Calculated properties

crystal; space group; theory; result
Cd2SnGeP4; I-4; r2SCAN+rVV10; "conventional cell volume 378.9 Å³; number of formula units Z 2"
rhombohedral CdSnO₃; -; PBEsol; "unit cell volume (hexagonal axes, 30 atoms) 391.9 Å³; volume per atom 13.06 Å³"
TaP; P-6m2; PBE; volume of the unit cell (2 atoms) 31.93 Å³
Au1 Cd2 In2 Ir1; P4/mmm, No. 123; HSE12s; volume of the conventional unit cell (Z = 4) 540.8 Å³
NaSbSe2; C2/m; PBEsol; volume of the conventional unit cell (8 atoms) 202.2 Å³
Pb1 Te2; Pnnm, No. 58; GFN1-xTB (tight binding); "unit cell volume 201.8 Å³; number of atoms in the cell 6; volume per atom 33.64 Å³"
Cl1 N3; Cmc2₁, No. 36; rev-vdW-DF2; "unit cell volume 269.1 Å³; number of formula units Z 4"
Li1 Te2 Y1; R3̄m, No. 166; WC; "unit cell volume (hexagonal axes) 331.4 Å³; number of formula units Z 3"
CaPb2SnTeS3; Pm; MACE-MPA-0 (machine-learned potential); unit cell volume (Z = 1) 228.3 Å³
Nb1 P4 Ta1; Cm, No. 8; AM05; "unit cell volume 186.5 Å³; number of formula units Z 2"
C₆H₁₆GeI₂P₂; P1̄, No. 2; r2SCAN+rVV10; unit cell volume (Z = 2) 661.5 Å³
BaH2; Pnma; PBEsol; volume of the conventional unit cell (12 atoms) 210.0 Å³